Calculated properties

[MACE-MPA-0+D3(BJ) (machine-learned potential)] CuLi₅Cl₆ (P3m1), Na_{Li} defect (site 2 of 5), 1 of 15 replaced: energy of substitution = 0.30 eV
[PW91] orthorhombic PtSi (Pnma), Au_{Pt} defect, 1 of 16 replaced (remark: doubtful: it includes the strain energy of another functional's geometry): energy of substitution = 1.81 eV
[DFT (PBE)] In₃Sc₄N₇ (C2/m), Sn_{In} defect (site 1 of 2), 1 of 6 replaced: energy of substitution = 0.79 eV
[DFT (PBEsol)] MnAuSb (F-43m), Cr substituting for Mn, 1 in 8 (remark: not the ground state): energy of substitution = 0.31 eV
[SevenNet-0+D3(BJ) (machine-learned potential)] AlGaN₂ (P3m1), C_{N} defect (site 3 of 6), 1 of 24 replaced: energy of substitution = 4.08 eV
[PET-OMat-S (machine-learned potential)] GaAlP2 (R3m), Ge substituting for P (next to 1 Al and 3 Ga), 1 in 14: energy of substitution = 1.67 eV
[DFT (PBE)] Zn₃Mg₂O₅ (Cm), Ga_{Zn} defect (site 2 of 3), 1 of 9 replaced: energy of substitution = -0.02 eV
[DFT (PBE)] In3GaO6 (R3), Al substituting for Ga, 1 in 4: energy of substitution = -2.73 eV
[DFT (LDA)] ZnHgS₂ (Cm), Br_{S} defect (site 3 of 6), 1 of 18 replaced (remark: doubtful: it includes the strain energy of another functional's geometry): energy of substitution = 0.69 eV
[DFT (PBE)] ZrSc₂As₂Se₂ (Pmmm), S_{Se} defect (next to 2 Sc and 2 Zr), 1 of 8 replaced: energy of substitution = -0.35 eV
[DFT (LDA)] SnZrS₃Se (P3m1), In_{Sn} defect, 1 of 4 replaced (remark: doubtful: it includes the strain energy of another functional's geometry): energy of substitution = 0.33 eV
[DFT (PBEsol)] GePtS2Se2, Sb substituting for Se in a sheet, 1 in 12: energy of substitution = 1.30 eV
[PET-OMat-S (machine-learned potential)] TiPtS2Se2 (P-3m1), Sb substituting for Pt, 1 in 4 (remark: doubtful: it includes the strain energy of another functional's geometry): energy of substitution = 0.80 eV
[revPBE+D3(BJ)] Al2AsP (P-4m2), Ge substituting for Al, 1 in 16 (remark: doubtful: it includes the strain energy of another functional's geometry): energy of substitution = 1.77 eV
[DFT (r2SCAN)] AsSb3STe2Se3 (Cm), Si substituting for Sb (next to 2 S, 2 Se and 1 Te), 1 in 9 (remark: doubtful: it includes the strain energy of another functional's geometry): energy of substitution = 1.06 eV
[DFT (PBE)] Zn₂MgS₂Se (P3m1), As_{Se} defect, 1 in every 4, with +1.5% equibiaxial strain parallel to (0001) in the ordered crystal's frame: energy of substitution = 1.99 eV